Compound	Space group	Functional	Result
L12 ZrIr3	#221	r2SCAN	total magnetic moment 0.00 μB per formula unit
BaPtI6	R-3	r2SCAN	net magnetic moment 0.00 μB per formula unit